With HSE06, we obtain for Na2BaU2O7 in I4/mmm a sizes of the largest moments within atomic spheres (U) of 0.84 μB.